First-principles data

Na2UV2O6 in C2/m by r²SCAN+U => calculated least direct gap 0.43 eV, calculated band gap with spin-orbit coupling 0.39 eV
F-43m TiNiSn(110) on Pnma GeS(001) by r²SCAN+rVV10 => work of separation 1.71 J/m², shortest distance across 2.22 Å, interface dipole -0.191 eV
Zr5Se4 in I4/m, (110) face, thickness t = 7.3 Å by BEEF-vdW => calculated band gap 0.00 eV
monoclinic HfO2 in P21/c, S–Mg defect pair (S(O)–Mg(Hf)) by PBE0 (remark: Mg_Hf–S_O(+6) may not be converged; the host may rearrange around S_O(+6); S_O(+6) may not be converged) => binding energy (positive if they attract) (Mg_Hf(0) + S_O(+6) → Mg_Hf–S_O(+6)) 3.60 eV
YScCuAg in P4mm by PET-MAD-S 1.6 (machine-learned potential) => bulk modulus 72 GPa
amorphous O45.45Hf18.18Si18.18N18.18, Os substituting for Hf, mean across sites by HSE06 (remark: this method missed its lab check in oxides; a learned potential made the glass) => vertical level above valence band (charge +2 to +1) 2.13 eV, vertical level below conduction band (charge +2 to +1) 2.26 eV, vertical level above valence band (charge +1 to 0) 2.88 eV, vertical level below conduction band (charge +1 to 0) 1.51 eV, vertical level above valence band (charge 0 to +1) 0.89 eV, vertical level below conduction band (charge 0 to +1) 3.49 eV
Cs2AgYCl6 in Fm-3m by r²SCAN+rVV10 shifted to the HSE06 gap => onset of direct absorption at 10 per μm 5.81 eV, direct absorption at 589 nm 0.00 per μm, efficiency of an ideal solar cell 0.5 μm thick by direct absorption 0.0 %
Na4P4O8N4H4·2H2O in C2/c, (100) face, a half layer of Na2H2 termination above O by r²SCAN => outer atoms move out from slab middle (H) -0.18 Å, outer atoms move out from slab middle (Na) -0.44 Å
Li3Cu4CrO8 in C2/m by r²SCAN+U => calculated band gap 0.00 eV
Li2PbO3 in C2/c by r²SCAN => static permittivity 39.0
ordered Ga0.5Al0.5Sb in Pmn21, (100) face, thickness t = 17.3 Å by HSEsol+SOC => surface electron affinity 3.82 eV
Cu3Ag in Imma by r²SCAN => mean Bader charge (Cu) 0.05 e, mean Bader charge (Ag) -0.15 e
Y2Mo2O7 in I41/a by r²SCAN+U => elastic constant (C16) -0.8 GPa
TaW3C2N2 in P3m1 by r²SCAN => volume 10.5 Å³ per atom
NiCu4Zn3 in Immm by r²SCAN => colour CIELAB (L*) 86, colour CIELAB (a*) -3, colour CIELAB (b*) 12, colour CIELAB (C*) 12
NaCuZrSe3 in Pnma by r²SCAN => nearest neighbours (Cu–Se) 2.42 Å, nearest neighbours (Zr–Se) 2.62 Å, nearest neighbours (Na–Se) 3.00 Å
BaSr(SO3)2 in C2/c by r²SCAN => quadrupole coupling size (Sr) 24.4 MHz, highest NQR line (Sr) 4.06 MHz, field gradient Vzz (S) -20.7 ×10²¹ V/m², field gradient's asymmetry (S) 0.08, quadrupole coupling size (S) 34.7 MHz, highest NQR line (S) 17.4 MHz
HfMoN in P4/nmm by r²SCAN => shear modulus 157 GPa, Young's modulus 394 GPa
BaNi2Ga2 in Fddd by r²SCAN => interband ε2 (3 eV) 7.5, interband ε2 (5 eV) 5.6
In2TeSe in P-6m2, at 600 K by r²SCAN+rVV10 => median speed (heat carriers along the best direction) 1.2 km/s, median lifetime (heat carriers along the best direction) 16 ps
Rb2DyHoTe4 in P2/m by HSE06 (remark: 4f levels left out) => calculated least direct gap 1.94 eV
Ba2BiInS5 in Cmc21 by PBE0 => energy of formation -1.42 eV per atom
NbW3Te8, nanosheet by GGA-PBEsol => density of states within about 0.4 eV of the Fermi level 0.342 states/eV per atom
BaCr3O4 in Cmmm, on the lattice of BaMn3O4 by GGA-PBEsol => net moment 1.30 μB per atom
Ba2Ir3AuSn4 in P-4m2 by r²SCAN => nearest neighbours (Ir–Sn) 2.66 Å, nearest neighbours (Au–Sn) 2.74 Å, nearest neighbours (Ba–Ir) 3.54 Å
La2O2Se in P-3m1, La vacancy, in the growth that favours it most by r²SCAN with HSE06 band edges => formation energy with Fermi level in mid gap 1.45 eV
YPd5Sn2 in Immm by r²SCAN => reflectance (450 nm) 47 %, reflectance (550 nm) 52 %, reflectance (633 nm) 54 %, reflectance (650 nm) 53 %
MgHgZn2O4 in Pmm2 by PET-OMAD-S+D3(BJ) (machine-learned potential) => lowest optical phonon at the zone centre (negative if imaginary) 28.55 cm⁻¹, mean lattice thermal conductivity at 300 K 3.804 W/(m K), mean lattice thermal conductivity at 300 K with a single isotope of each element 3.935 W/(m K)
KWO(P2O7) in P21/c by r²SCAN+U => electron density of states mass 4.7 m_e, effective density of conduction states at 300 K 2.5e+20 per cm³, distance to the next conduction band of its spin 0.00 eV, distance to the conduction bottom of the other spin 0.45 eV, hole mass 6.2 m_e, hole density of states mass 7.7 m_e
FrAs2S4 in P-1 by r²SCAN+rVV10 => mean Bader basin volume (Fr) 38.6 Å³, mean Bader basin volume (As) 21.4 Å³, mean Bader basin volume (S) 27.8 Å³
LuTiO3I in C2/m by r²SCAN+rVV10 => hole mass (along b) 0.28 m_e, hole mass (at 3° from a) 12 m_e, hole mass (at 3° from the normal to the ab plane) 40 m_e
CoNiAl3 in Imm2, (010) face, thickness t = 3.6 Å by MACE-MPA-0 (machine-learned potential) => surface energy 1.60 J/m²